{"compound": "SrCeI4", "space_group": "C2/c", "method": "r²SCAN+U", "Drude plasma energy ħΩ_p [eV]": 0.45, "rms Fermi velocity ⟨v_F²⟩^(1/2) [×10⁵ m/s]": 0.78, "ρ·λ [×10⁻¹⁶ Ω m²]": 271, "lowest free-carrier plasma energy [eV]": 0.03, "maximum plasma frequency [eV]": 0.78, "resistivity scaling figure of merit ρλ for the best axis [×10⁻¹⁶ Ω m²]": 91.6}
{"compound": "ScFeRu2C", "space_group": "P4/mmm", "method": "r²SCAN", "Drude plasma energy ħΩ_p [eV]": 2.80, "rms Fermi velocity ⟨v_F²⟩^(1/2) [×10⁵ m/s]": 3.10, "ρ·λ [×10⁻¹⁶ Ω m²]": 22.2, "lowest free-carrier plasma energy [eV]": 2.29, "maximum plasma frequency [eV]": 3.61, "resistivity scaling figure of merit ρλ for the best axis [×10⁻¹⁶ Ω m²]": 13.9}
{"compound": "MoICl3", "space_group": "Cc", "method": "r²SCAN+U+rVV10", "Drude plasma energy ħΩ_p [eV]": 0.45, "rms Fermi velocity ⟨v_F²⟩^(1/2) [×10⁵ m/s]": 1.37, "ρ·λ [×10⁻¹⁶ Ω m²]": 349, "lowest free-carrier plasma energy [eV]": 0.37, "maximum plasma frequency [eV]": 0.52, "resistivity scaling figure of merit ρλ for the best axis [×10⁻¹⁶ Ω m²]": 278}
{"compound": "Zr6TiZn5", "space_group": "Cmmm", "method": "r²SCAN", "Drude plasma energy ħΩ_p [eV]": 1.84, "rms Fermi velocity ⟨v_F²⟩^(1/2) [×10⁵ m/s]": 2.05, "ρ·λ [×10⁻¹⁶ Ω m²]": 32.1, "lowest free-carrier plasma energy [eV]": 1.72, "maximum plasma frequency [eV]": 1.95, "resistivity scaling figure of merit ρλ for the best axis [×10⁻¹⁶ Ω m²]": 29.2}